crystal, space group, measured, theory, result
trigonal KNaO4S, P3m1, -, r2SCAN shifted to the HSE06 gap, "threshold energy for direct absorption of 1 per micrometer 8.30 eV; calculated onset energy in excess of the band gap Eg 1.22 eV; threshold energy for direct absorption of 10 per micrometer 9.44 eV; α_direct at λ = 589 nm 0.00 per μm; ideal solar cell efficiency η (thickness L = 0.5 μm, direct absorption) 0.0 %"
Fr2NiF5, P4/mmm, -, r2SCAN+U, avg. Bader vol. (Fr) 38.4 Å³; avg. Bader vol. (Ni) 7.2 Å³; avg. Bader vol. (F) 14.7 Å³
tetragonal AlCrNiO4, P4122, -, r2SCAN+U, √⟨u²⟩ per Cartesian component for Ni at 298 K 0.060 Å; √⟨u²⟩ per Cartesian component for Al at 298 K 0.057 Å; √⟨u²⟩ per Cartesian component for Cr at 298 K 0.053 Å; √⟨u²⟩ per Cartesian component for O at 298 K 0.064 Å
orthorhombic O9Te2V2, Fdd2, -, r2SCAN meta-GGA, C44 16.6 GPa; C55 33.1 GPa; C66 29.6 GPa
rhombohedral S3SnZn, R-3, -, MACE-MPA-0 (machine-learned potential), lowest zone-center optical phonon frequency (negative if imaginary) 68.42 1/cm
monoclinic BiCl6K3, P21/c, -, r2SCAN+rVV10, hole eff. mass (2° from ab-plane normal) 5.2 m_0; hole mass along the b-axis 7.8 m_0; effective hole mass along a direction 2° from the a axis 9.9 m_0
cubic LaNbO4, F-43m, "LaNbO4 (C2/c): refractive index 2.105 (at 589 nm, middle principal value)", DFT (PBEsol), lowest zone-center optical phonon frequency (negative if imaginary) 43.25 1/cm; average ε∞ 2.379; orientationally averaged refractive index in the long-wavelength limit 1.542; birefringence (ne − no) 0.000
tetragonal Cl4MnRb2, I4/mmm, -, r2SCAN+U+rVV10, bulk modulus B0 25 GPa